formula  space group  experiment  theory  result
B₄CrY  Pbam, No. 55  -  r2SCAN+rVV10  modulus of rigidity 215 GPa; E 478 GPa
Mg₁₈Si₁₃Sr₅  P6̄2m, No. 189  -  r²SCAN  modulus of rigidity 42.2 GPa; E 101 GPa; negative ratio of transverse to axial strain 0.20; D_calc 2.62 g/cm3; bulk modulus of elasticity 55.7 GPa; elastic anisotropy (universal index) 0.08
NiRhRuV  Pmmm, No. 47  -  r²SCAN  modulus of rigidity 142 GPa; E 363 GPa; negative ratio of transverse to axial strain 0.28; D_calc 10.3 g/cm3; bulk modulus of elasticity 273 GPa; elastic anisotropy (universal index) 0.83
Al₂CrInS₆  C2/c, No. 15  -  r²SCAN  modulus of rigidity 39.1 GPa; E 101 GPa; negative ratio of transverse to axial strain 0.29; D_calc 3.40 g/cm3; bulk modulus of elasticity 79.2 GPa; elastic anisotropy (universal index) 0.34
CaO₆SnTi₂  Amm2, No. 38  -  r²SCAN  modulus of rigidity 52.8 GPa; E 134 GPa; negative ratio of transverse to axial strain 0.27; D_calc 4.54 g/cm3; bulk modulus of elasticity 81.1 GPa; elastic anisotropy (universal index) 1.6
Nb₃S₄  C2/m, No. 12  -  r²SCAN  modulus of rigidity 65.9 GPa; E 165 GPa; negative ratio of transverse to axial strain 0.25; D_calc 5.36 g/cm3; bulk modulus of elasticity 109 GPa; elastic anisotropy (universal index) 0.36
AgCa  Cmcm, No. 63  -  r²SCAN  modulus of rigidity 14.7 GPa; E 39.1 GPa; negative ratio of transverse to axial strain 0.33; D_calc 4.58 g/cm3; bulk modulus of elasticity 37.7 GPa; elastic anisotropy (universal index) 0.79
GaO₆Sb₃  P2₁/c, No. 14  -  r2SCAN+rVV10  modulus of rigidity 29 GPa; E 66 GPa
Ga₂Pt₂ScZn₂  R3̄m, No. 166  -  r²SCAN  modulus of rigidity 30.8 GPa; E 85.9 GPa; negative ratio of transverse to axial strain 0.39; D_calc 10.3 g/cm3; bulk modulus of elasticity 134 GPa; elastic anisotropy (universal index) 2.8
cesium manganate (Cs₂MnO₄)  Pnma, No. 62  -  r2SCAN+U  modulus of rigidity 12.2 GPa; E 31.6 GPa; negative ratio of transverse to axial strain 0.29; D_calc 4.32 g/cm3; bulk modulus of elasticity 25.7 GPa; elastic anisotropy (universal index) 0.02
Sr9O8S  P-3m1  -  r²SCAN  modulus of rigidity 55 GPa; E 136 GPa
AgAl2Se4  I-4  -  r2SCAN+rVV10  modulus of rigidity 8.3 GPa; E 23.1 GPa; negative ratio of transverse to axial strain 0.39; D_calc 4.53 g/cm3; bulk modulus of elasticity 36.3 GPa; elastic anisotropy (universal index) 2.2
AlN  F-43m  AlN (P63mc): shear modulus 127 GPa (ceramic, hot pressed, 1% porosity), Young's modulus 350 GPa (typical value)  r2SCAN+rVV10  modulus of rigidity 132 GPa; E 327 GPa
UCrB4  Pbam  -  r²SCAN  modulus of rigidity 213 GPa; E 484 GPa; negative ratio of transverse to axial strain 0.14; D_calc 9.40 g/cm3; bulk modulus of elasticity 223 GPa; elastic anisotropy (universal index) 0.26
CaCrO₁₂P₄  C2/c, No. 15  -  r2SCAN+U  modulus of rigidity 22.6 GPa; E 57.8 GPa; negative ratio of transverse to axial strain 0.28; D_calc 2.84 g/cm3; bulk modulus of elasticity 40.5 GPa; elastic anisotropy (universal index) 2.1
GaLa₂Mg₁₆  R3m, No. 160  -  r²SCAN  modulus of rigidity 33.6 GPa; E 79.1 GPa; negative ratio of transverse to axial strain 0.18; D_calc 2.66 g/cm3; bulk modulus of elasticity 40.7 GPa; elastic anisotropy (universal index) 0.06